First-principles data

According to r²SCAN, Hg3BeSe4 in I-42m (remark: no self-trapped carrier was found) has a hole self-trapping energy of 0.00 eV.